DFT results

amorphous Al2O3 covered by largely disordered Tl, with 4.5 interfacial O atoms per nm² by r2SCAN with HSE06 band edges (remark: a learned potential made the glass; doubtful) → Schottky barrier to the valence band 3.542 eV